Calculated properties

tetragonal SrPt₂AlSn in P4/nmm | DFT (r2SCAN) | DOS at EF with SOC: 0.58 per eV per atom
hexagonal ZrTiCSe in P6₃mc | DFT (r2SCAN) | imaginary part of the interband dielectric function at 3 eV: 8.9 | imaginary part of the interband dielectric function at 5 eV: 13
monoclinic AgCu in P2₁/m, +0.75% uniaxial strain parallel to [001] | MACE-MPA-0 (machine-learned potential) | average volume per atom: 15.2 A^3/atom
Cu2F3 in Imm2 | r2SCAN+U | density of states at the Fermi level: 0.44 per eV per atom
ZnBeTeSe in R3m | r2SCAN+rVV10 | average volume per atom: 22.4 A^3/atom
cubic Tl₄CaPu₃O₁₂ in Im3̄m | DFT (r2SCAN) | calculated band gap: 0.42 eV
tetragonal TiPd₄ (110) surface in I4/m, 4.4 Å slab | PBEsol+DMFT | largest screened d-shell local moment in the paramagnetic phase: 0.335 μ_B | largest instantaneous d-electron local moment: 1.563 μ_B | ratio of the quasiparticle effective mass to the band mass: 1.200
hexagonal Y₃CuSi₂Al₃ in P6̄2m | DFT (PBEsol) | room-temperature resistivity: 36.4 uOhm cm
trigonal CsBe₂SbF₈ in P3̄ | r2SCAN, calibrated | IS (121Sb): -13.27 mm/s
Y2Ni3RhSi4 in P-4m2 | DFT (r2SCAN) | mean Bader charge on yttrium atoms: 1.73 e | mean Bader charge on nickel atoms: -0.84 e | mean Bader charge on rhodium atoms: -1.22 e | mean Bader charge on silicon atoms: 0.06 e
rhombohedral ordered GaSe₀.₅S₀.₅ in R3m | r2SCAN+rVV10 | average volume per atom: 23.0 A^3/atom
tetragonal LaPtGaAl₂ in I4mm | DFT (r2SCAN) | mean La Bader volume: 22.1 Å³ | mean Pt Bader volume: 34.2 Å³ | mean Ga Bader volume: 23.9 Å³ | mean Al Bader volume: 10.1 Å³
triclinic RbHg₂InF₈ in P1̄ | DFT (r2SCAN) | In 5p electron count per atom (filled states): 0.5 | occupied In 5p band centre relative to the VBM: -3.15 eV | F 2p electron count per atom (filled states): 5.7 | occupied F 2p band centre relative to the VBM: -2.23 eV
45In₂O₃-47.3SnO₂-7.6Al₂O₃ glass (mol%) | r2SCAN+rVV10 (remark: a learned potential made the glass) | density (d): 6.428 g/cc | Young's modulus: 112.849 GPa | average cation coordination number: 5.562 | average nearest-neighbor bond length: 2.098 Å | formation energy per atom: -1.903 eV atom⁻¹
triclinic CsKSnTeSe₂ in P1̄ | r2SCAN+rVV10 | calculated lowest direct bandgap: 1.83 eV | calculated Eg (with SOC): 1.54 eV
tetragonal MgZr₃Rh₂ in P4mm | DFT (r2SCAN) | magnesium electric field gradient (Vzz): 0.14 ×10²¹ V/m² | electric field gradient asymmetry η at the magnesium nucleus: 0.00 | magnitude of CQ(Mg): 0.670 MHz | highest nuclear quadrupole resonance frequency of magnesium: 0.201 MHz
ferberite (FeWO4) in P2/c | RPBE (remark: in its own antiferromagnetic order) | net magnetic moment μ: 0.00 μB per atom
tetragonal TiRuIrSn in I4̄m2 | DFT-LDA | density of states N(E) averaged over approximately EF ± 0.2 eV: 0.307 states/eV per atom | mean magnitude of the group velocity on the Fermi surface: 6.061 10⁵ m/s
triclinic barium cadmium pyrophosphate in P1̄, conduction electrons | r2SCAN + spin-orbit coupling | 300 K Seebeck coefficient when doped to 1e+18 carriers per cubic centimeter: -422 μV K⁻¹ | 300 K Seebeck coefficient when doped to 1e+19 carriers per cubic centimeter: -230 μV K⁻¹ | 300 K Seebeck coefficient when doped to 1e+20 carriers per cubic centimeter: -79 μV K⁻¹
triclinic C₁₄H₁₈N₂OS in P1̄ | r2SCAN+rVV10 | N 2p electron count per atom (filled states): 3.7 | occupied N 2p band centre relative to the VBM: -6.32 eV | S 3p electron count per atom (filled states): 4.4 | occupied S 3p band centre relative to the VBM: -1.27 eV
C15H14Cl2N2O2 in P-1 | r2SCAN+rVV10 shifted to the HSE06 gap | n (λ = 589 nm, E at 18° to a): 1.53 | principal refractive index at 589 nm (38° from b): 1.89 | principal refractive index at 589 nm (axis inclined 16° to c): 1.97
monoclinic PbWO₄I in C2/m | r2SCAN+rVV10 | magnitude of CQ(I): 2391 MHz | highest nuclear quadrupole resonance frequency of iodine: 717 MHz
hexagonal barium platinate in P6₃mc | DFT (r2SCAN) | ΔEf: -1.72 eV atom⁻¹
MgPt3In2 in P2/m | DFT (r2SCAN) | imaginary part of the interband dielectric function at 0.5 eV: 44 | imaginary part of the interband dielectric function at 0.75 eV: 40 | imaginary part of the interband dielectric function at 1 eV: 40 | imaginary part of the interband dielectric function at 1.25 eV: 24 | imaginary part of the interband dielectric function at 1.5 eV: 16 | imaginary part of the interband dielectric function at 2 eV: 11